Simulation summary

formula; space group; theory; remark; result
cubic Laves phase NbCo2; -; RPBE; -; "unit cell volume (Z = 8) 311.3 Å³; volume per atom 12.97 Å³"
ThGe; P63/mmc, no. 194; r2SCAN meta-GGA; -; "unit-cell volume 225.0 Å³; number of formula units Z 4"
Y4Lu4C3N; C2/m; PET-MAD-S 1.6 (machine-learned potential); -; volume of the unit cell (Z = 2) 521.0 Å³
IrAg2Ni; I4/mmm, no. 139; r2SCAN meta-GGA; -; "cell volume 119.3 Å³; number of formula units Z 2"
niccolite (NiAs); -; revTPSS; -; "unit-cell volume 55.35 Å³; number of formula units Z 2; volume per atom 13.84 Å³"
Cs2KAt3; P-3m1, no. 164; r2SCAN meta-GGA; -; "unit cell volume (Z = 1) 346.2 Å³; volume per atom 57.69 Å³"
MgVHg6; P-6m2; PET-OMat-S (machine-learned potential); doubtful: it relaxed to a cell whose proportions differ from the given one's by over 8%; "unit cell volume 177.1 Å³; number of formula units Z 1"
PbCuOF; P4/nmm, no. 129; SevenNet-0 (machine-learned potential); -; "conventional cell volume (8 atoms) 115.5 Å³; volume per atom 14.43 Å³"
ThCo2Tl; Pmma, no. 51; r2SCAN meta-GGA; -; "cell volume V 158.9 Å³; number of formula units Z 2"
CdCrF5; Immm; r2SCAN+U; -; "volume of the unit cell (Z = 2) 198.4 Å³; volume per atom 14.17 Å³"
Au3Cu2BiIn2Sn; P3m1, no. 156; PET-OMAD-S (machine-learned potential); -; "volume of the conventional unit cell (9 atoms) 194.5 Å³; volume per atom 21.61 Å³"
CoSi2; P4/mmm, no. 123; PET-OMat-S (machine-learned potential); -; volume of the unit cell (Z = 1) 38.09 Å³
Mg4GeSiO8; I-4, no. 82; SevenNet-0 (machine-learned potential); -; "unit cell volume 339.3 Å³; number of formula units Z 2"
Co2ZnGe; Fm-3m; r2SCAN meta-GGA; -; "unit cell volume 184.3 Å³; number of formula units Z 4"
Ag2AuNbO4; P-6m2, no. 187; DFT (PBE); -; cell volume (Z = 1) 120.6 Å³
IrPdSi; F-43m, no. 216; DFT (PBEsol); -; unit-cell volume (12 atoms) 176.3 Å³
RbLiH2; P4/mmm, no. 123; DFT (PBE); -; "cell volume V 79.53 Å³; number of formula units Z 1"
LiAuF2; R-3m; r2SCAN meta-GGA; -; unit cell volume (hexagonal axes, Z = 3) 143.0 Å³
Os2P2NCl; Pc; SevenNet-l3i5 (machine-learned potential); -; cell volume V (Z = 2) 173.7 Å³
RuNi4; Immm, no. 71; PET-OMat-S (machine-learned potential); -; unit-cell volume (10 atoms) 114.1 Å³
Sr2HfIrO6; C2/m, no. 12; DFT (PBEsol); -; "conventional cell volume 255.2 Å³; number of formula units Z 2; volume per atom 12.76 Å³"
TaTiW2; P4/mmm, no. 123; vdW-DF-cx; -; cell volume V (Z = 1) 64.78 Å³
Zn2HfSnN4; I-4, no. 82; r2SCAN+rVV10; -; "unit cell volume 214.1 Å³; number of atoms in the cell 16"
Ni2CuGa; P4/mmm, no. 123; SCAN+rVV10; -; "unit-cell volume 44.33 Å³; number of atoms in the cell 4"
Dy3Ir3Sb2; Cmcm; DFT (PBE); -; cell volume V (Z = 4) 692.8 Å³
Cs3Mg2Cl7; I4/mmm, no. 139; r2SCAN meta-GGA; -; cell volume (Z = 2) 703.4 Å³
LaCuTe2; P-421m, no. 113; r2SCAN+rVV10; -; "volume of the unit cell 255.4 Å³; number of formula units Z 2"
Ba2RuTaO6; Fm-3m; DFT (PBEsol); -; "cell volume (Z = 4) 521.3 Å³; volume per atom 13.03 Å³"
Ta5V3W2Ru2; I4mm; DFT (PBEsol); -; "conventional cell volume 369.2 Å³; number of formula units Z 2; volume per atom 15.38 Å³"
Cd2BiCl; P-6m2, no. 187; PET-OMat-S (machine-learned potential); -; "conventional cell volume 136.7 Å³; number of formula units Z 1; volume per atom 34.18 Å³"
RuRh3Be16Al4; R3m, no. 160; r2SCAN meta-GGA; -; volume of the conventional unit cell (hexagonal axes, 72 atoms) 679.7 Å³
BeCd3S2Te2; R3m, no. 160; HSE06 hybrid DFT; -; "conventional cell volume (hexagonal axes, 24 atoms) 647.3 Å³; volume per atom 26.97 Å³"